DFT results

Task: estimate the PBEsol result for Nb8Rh (I4/mmm, no. 139).
Answer: conventional cell volume 305.3 Å³, number of atoms in the cell 18 and volume per atom 16.96 Å³

Task: estimate the PBEsol result for Ba10As3P3 (Amm2, no. 38).
Answer: conventional cell volume 1133 Å³, number of formula units Z 2 and volume per atom 35.41 Å³

Q: What does r2SCAN+rVV10 give for TlPuCl6 (R-3, no. 148)?
A: The conventional cell volume (hexagonal axes) is 732.0 Å³ and the number of formula units Z is 3.

Q: What does r2SCAN+rVV10 give for NbBi2Sb (C2/m)?
A: The conventional cell volume is 429.6 Å³, the number of formula units Z is 4 and the volume per atom is 26.85 Å³.

Task: estimate the vdW-DF-cx result for zircon-type YbPO4.
Answer: conventional cell volume 281.3 Å³ and number of atoms in the cell 24

Q: What does SevenNet-0 (machine-learned potential) give for Ti3AlB (Pm-3m, no. 221)?
A: The conventional cell volume is 76.34 Å³ and the number of formula units Z is 1.

Q: What does r²SCAN give for GdAuAs2 (Pnma, no. 62)?
A: The conventional cell volume (16 atoms) is 336.3 Å³ and the volume per atom is 21.02 Å³.

Task: estimate the r²SCAN result for Co4BeGaSi2 (P4/mmm, no. 123).
Answer: conventional cell volume 82.08 Å³, number of formula units Z 1 and volume per atom 10.26 Å³

Q: What does PBEsol give for Ca4FeO5 (I4/m)?
A: The conventional cell volume is 253.1 Å³ and the number of formula units Z is 2.

Q: What does PBE give for Nb (Im-3m)?
A: The conventional cell volume (2 atoms) is 36.42 Å³.

Task: estimate the r²SCAN result for Ti5N6 (Cmmm, no. 65).
Answer: conventional cell volume 437.8 Å³ and number of formula units Z 4

Task: estimate the SevenNet-l3i5 (machine-learned potential) result for PdAg3N (Pm-3m, no. 221).
Answer: conventional cell volume (5 atoms) 78.11 Å³